Calculated properties

formula & symmetry & method & remark & net magnetic moment [μB/formula unit] \\
\hline
orthorhombic SnCdN₂ & - & r2SCAN & - & 0.00 \\
BaPd2Sn & Pmmn & r2SCAN & - & 0.00 \\
CaBi2Ta2O9 & Cmc21 & r2SCAN & - & 0.00 \\
tetragonal MoFe₃Sr₄O₁₂ & P4/mmm & r²SCAN+U & - & 4.0 \\
Pb3NiNb2O9 & Cm & PBE+U & another spin order may be lower & 2.00 \\
Gd2Si2O7 & C2/m & HSE12 & other calculations of this phase find no net moment & 14.00 \\
monoclinic Cu₁₁Cs₁₂O₁₂ & C2 & r2SCAN & the magnetic order is undecided & 1.00 \\
monoclinic WV₃Se₈ & Cm & r²SCAN+rVV10 & - & 0.00 \\
L12 Ir₃Zr & Pm-3m & r2SCAN & - & 0.00 \\
tetragonal IrMnSrAs₂ & I-4m2 & r2SCAN & - & 0.00 \\
Mg5TiSn2 & C222 & PBEsol & another spin order may be lower & 0.84 \\
orthorhombic InBa & Cmcm & r²SCAN+rVV10 & - & 0.00 \\
orthorhombic MnFrBr₂Cl & Cmcm & MGGAC & not the ground state & 5.00 \\
monoclinic PuInCs₂Cl₆ & P2₁/c & r²SCAN+U & - & 5.0 \\
CuInTeS & I212121 & HSE06 & - & 0.00 \\
rhombohedral OsCa₃LiO₆ & R-3c & r²SCAN+D4 & in its own antiferromagnetic order & 0.00 \\